Mn3SiS2F6 (space group C2); r2SCAN+U and HSE06; C11 70.4 GPa; C12 61.4 GPa; C13 49.0 GPa; C22 86.6 GPa; C23 49.7 GPa; C33 109 GPa